DFT results

crystal  space group  system  method  remark  result
Cs$_{2}$EuNb$_{6}$Br$_{18}$  R-3, No. 148  -  HSE06  -  calculated minimum direct band gap 1.28 eV
Tl$_{3}$InS$_{3}$  P2$_{1}$/m, No. 11  -  r2SCAN+rVV10  -  electric field gradient V$_{zz}$ at In 2.42 ×10²¹ V/m²; asymmetry parameter of the electric field gradient at In 0.87; absolute value of eQV_zz/h at the indium nucleus 45.2 MHz; highest In NQR frequency 7.04 MHz
Sc$_{2}$Zr$_{2}$Co$_{2}$In$_{5}$  P2/m, No. 10  -  PBEsol+DMFT at 600 K with a fixed double counting, paramagnetic  -  DMFT bandgap E$_{g}$ in the PM phase 0.0 eV; DMFT mass enhancement 1.11; DMFT Sommerfeld coefficient C$_{el}$/T per formula unit 18.3 mJ/(mol K²); max. local √⟨m_z²⟩ (DMFT) 1.44 μB; largest long-lived local moment along one axis in paramagnetic DMFT 0.17 μB
Mg2GaPN4  Pmn21  holes  r2SCAN+SOC  -  300 K Seebeck coefficient when doped to 1e+18 carriers per cubic centimeter 659 μV/K; 300 K Seebeck coefficient when doped to 1e+19 carriers per cubic centimeter 461 μV/K; 300 K Seebeck coefficient when doped to 1e+20 carriers per cubic centimeter 267 μV/K; 300 K Seebeck coefficient when doped to 1e+21 carriers per cubic centimeter 91 μV/K
Mg$_{2}$Ag$_{5}$Ga$_{3}$  P4/mmm, No. 123  -  r2SCAN  -  E$_{f}$ -0.05 eV per atom
WRu$_{2}$Ir  Ama2, No. 40  -  r2SCAN  -  electric field gradient V$_{zz}$ at W -7.69 ×10²¹ V/m²
Mn$_{4}$Al$_{13}$Si$_{4}$  F-43m, No. 216  -  r2SCAN  -  net magnetization 0.08 Bohr magnetons per atom
Zr3Ni2Si3  Cmcm  -  r2SCAN  -  E$_{f}$ -0.95 eV per atom
SrLa2SnO6  R-3  -  LDA  -  cell volume per atom 15.1 Å3/atom
NbVRe$_{2}$  Fm-3m, No. 225  -  PBEsol  -  lowest Γ-point phonon frequency excluding acoustic modes (imaginary reported as negative) 174.6 cm^-1; electron mean free path at room temperature 16.48 nm
FeRhPt$_{14}$  Amm2, No. 38  -  r2SCAN  -  maximum ρλ over the transport axes 11.4 ×10⁻¹⁶ Ω m²; transport spin polarisation 6 %
C$_{10}$H$_{8}$N$_{2}$O$_{2}$Te  P-1, No. 2  -  SevenNet-l3i5+D3(BJ) (machine-learned potential)  doubtful: it relaxed to a cell whose proportions differ from the given one's by over 8%  E$_{f}$ -0.07 eV per atom
C5H4O2  Pna21  -  r2SCAN+rVV10  -  E_above_hull 294 meV/atom; atomisation energy per atom 5.16 eV per atom; ρ 1.53 g/cm³
Fm-3m Ag(111) on Fm-3m NaH(100)  -  -  r2SCAN+rVV10  -  shortest nearest-neighbor distance across the interface 2.10 angstrom; interface dipole Δ 2.43 eV
TaMnB  Pmma, No. 51  -  r2SCAN  -  nearest-neighbour B–B distance 1.91 angstrom; Mn–B nearest-neighbor distance 2.15 angstrom; Ta–B nearest-neighbor distance 2.38 angstrom
Sr$_{3}$Ca$_{2}$Si$_{2}$N$_{6}$  C2/c, No. 15  conduction electrons  r2SCAN+SOC  -  largest ratio of power factor to scattering time at room temperature 2.7 ×10¹⁰ W/(m K² s)